First-principles data

Crystal; Space group; Method; Result
tetragonal BeInGaTe4; I-4, #82; r2SCAN+rVV10; "cell volume V 421.0 Å³; number of formula units Z 2; volume per atom 30.07 Å³"
hexagonal Hf2NS; P63/mmc, #194; DFT-PBEsol; cell volume V (8 atoms) 112.0 Å³
tetragonal NaNb6Ge6Sb6; P4/nmm, #129; DFT (r2SCAN); "cell volume V 760.0 Å³; number of atoms in the cell 38"
rhombohedral NaLaSe2; R-3m, #166; DFT (r2SCAN); "cell volume V (hexagonal axes, 12 atoms) 343.1 Å³; volume per atom 28.59 Å³"
Pt3In7; Im-3m; DFT-PBEsol; "cell volume V 843.2 Å³; number of atoms in the cell 40"
orthorhombic PbCdSe2; Pmn21, #31; WC; "cell volume V 209.9 Å³; number of atoms in the cell 8"
monoclinic Ti6VAl5; P2/m, #10; DFT (r2SCAN); cell volume V (12 atoms) 194.0 Å³
tetragonal BaTiSe3 (barium titanium selenide); P4mm, #99; DFT-PBEsol; cell volume V (5 atoms) 124.7 Å³